Calculated properties

compound & symmetry & theory & result \\
\hline
YMg₄Ag₂ & #65 & r2SCAN & unscreened Drude plasma energy 6.37 eV; minimum unscreened ħω_p over polarizations 5.66 eV; lowest volume plasmon energy Ep 10.39 eV; quasi-static Q_LSPR (−ε1/ε2) at 633 nm 0.67; solar absorptivity of the opaque material 25 %; visible light transmittance of a 10 nm film 26 % \\
HfPdPtAu & #119 & r2SCAN & unscreened Drude plasma energy 4.76 eV; minimum unscreened ħω_p over polarizations 4.36 eV; lowest volume plasmon energy Ep 12.17 eV; onset of interband transitions 0.82 eV; solar absorptivity of the opaque material 50 %; visible light transmittance of a 10 nm film 20 % \\
Zr₂Co & #140 & r2SCAN & unscreened Drude plasma energy 2.65 eV; minimum unscreened ħω_p over polarizations 2.47 eV; lowest volume plasmon energy Ep 17.10 eV; quasi-static Q_LSPR (−ε1/ε2) at 633 nm 0.15; solar absorptivity of the opaque material 37 %; visible light transmittance of a 10 nm film 18 % \\
Zr₆TaIn₅ & #65 & r2SCAN & unscreened Drude plasma energy 2.58 eV; minimum unscreened ħω_p over polarizations 2.20 eV; lowest volume plasmon energy Ep 14.54 eV; solar absorptivity of the opaque material 44 %; visible light transmittance of a 10 nm film 22 %; spectral width of the hyperbolic regime 0.00 eV \\
TaW₂MnB₄ & #25 & r2SCAN & unscreened Drude plasma energy 4.48 eV; minimum unscreened ħω_p over polarizations 4.21 eV; solar absorptivity of the opaque material 42 %; visible light transmittance of a 10 nm film 23 %; spectral width of the hyperbolic regime 0.00 eV; avg. Im ε_inter for λ from 800 to 2500 nm 37 \\
B2 PdZn & #221 & r2SCAN & unscreened Drude plasma energy 7.41 eV; quasi-static Q_LSPR (−ε1/ε2) at 633 nm 0.87; solar absorptivity of the opaque material 29 %; visible light transmittance of a 10 nm film 43 %; avg. Im ε_inter for λ from 800 to 2500 nm 17 \\
V₆InGe & #200 & r2SCAN & unscreened Drude plasma energy 1.84 eV; lowest volume plasmon energy Ep 18.50 eV; solar absorptivity of the opaque material 43 %; visible light transmittance of a 10 nm film 16 %; avg. Im ε_inter for λ from 800 to 2500 nm 42 \\
Ag₆Al₅ & #2 & r2SCAN & unscreened Drude plasma energy 6.10 eV; minimum unscreened ħω_p over polarizations 5.26 eV; lowest volume plasmon energy Ep 11.44 eV; quasi-static Q_LSPR (−ε1/ε2) at 633 nm 0.97; solar absorptivity of the opaque material 23 %; visible light transmittance of a 10 nm film 21 % \\